Calculated properties

| Crystal | Space group | System | Functional | Remark | Result |
|---|---|---|---|---|---|
| orthorhombic Be1 Cs2 F4 | No. 62 | conduction electrons | r2SCAN with spin–orbit coupling | - | 600 K Seebeck coefficient when doped to 1e+18 carriers per cubic centimeter -483 μV K⁻¹; 600 K Seebeck coefficient when doped to 1e+19 carriers per cubic centimeter -288 μV K⁻¹; 600 K Seebeck coefficient when doped to 1e+20 carriers per cubic centimeter -117 μV K⁻¹ |
| tetragonal Ba6 H1 O1 Rb2 Sb5 | No. 140 | - | r2SCAN+rVV10 | - | bulk elastic modulus 28 GPa |
| tetragonal Br2 Zn1 | No. 142 | Mg at the Zn position, Δμ at the growth limit of lowest defect ΔH_f | r2SCAN+rVV10 with HSE06 band edges | further charges may be stable | energy of defect formation with the Fermi level at the gap centre 0.32 eV |
| orthorhombic Ge2 Ir3 | No. 63 | - | r²SCAN | - | avg. Bader vol. (Ir) 17.3 Å^3; avg. Bader vol. (Ge) 11.3 Å^3 |
| cubic La4 P1 S3 | No. 221 | - | r2SCAN+rVV10 | - | colour parameter L* 44; a* coordinate in CIELAB color space 3; CIELAB b* -14; C* 14 |
| rhombohedral Ca3 Mo1 O6 | No. 148 | - | r²SCAN | - | E_hull 0.0 meV per atom; cohesive energy 5.83 eV per atom; mass density 3.76 g/cm^3 |
| Mg2MnSc2S6 | C2/m | - | r²SCAN | - | rms displacement of Mg along the a axis at 298 K 0.102 Å; rms vibrational amplitude of Mg in the b direction at 298 K 0.106 Å; rms vibrational amplitude of magnesium in the c direction at 298 K 0.094 Å; rms displacement of Mn along the a axis at 298 K 0.106 Å; rms vibrational amplitude of Mn in the b direction at 298 K 0.116 Å; rms vibrational amplitude of manganese in the c direction at 298 K 0.110 Å |
| orthorhombic Cr5 P6 V5 | No. 38 | - | r²SCAN | - | density of states at the Fermi level 0.63 per eV per atom |
| orthorhombic ordered CdTe0.75S0.25 | No. 31 | H interstitial | r2SCAN+rVV10 with HSE06 band edges | - | (-/+) defect level above the top of the valence band 1.28 eV; (-/+) defect level below the bottom of the conduction band 0.36 eV |
| triclinic Mo7 S8 | No. 2 | - | r²SCAN | - | mass density 5.72 g/cm^3; energy relative to the most stable decomposition products 62 meV per atom; cohesive energy 4.92 eV per atom |
| La3Ni2In7 | Cmmm | - | r²SCAN | - | bulk elastic modulus 68 GPa |
| orthorhombic B4 Ru1 U1 | No. 65 | - | r²SCAN | - | elastic shear modulus 189 GPa; elastic modulus (E) 448 GPa; ν 0.19; mass density 10.4 g/cm^3; modulus of hydrostatic compression 236 GPa; universal anisotropy factor A_U 0.14 |
| orthorhombic Gd4 P1 Sn1 Te2 | No. 74 | C2/m configuration, 62% heteroatomic pairs | r²SCAN | - | formation enthalpy -1.40 eV per atom |
| trigonal Ba1 O9 Si4 | No. 150 | - | r²SCAN | - | formation enthalpy -3.08 eV per atom |
| tetragonal Hf1 Rh2 Si2 | No. 139 | - | r²SCAN | - | density of states at the Fermi level 0.34 per eV per atom |
| HfPtGa | P-62c | - | r²SCAN | - | ε_1 at 633 nm 14; optical dielectric constant (imaginary part, 633 nm) 25 |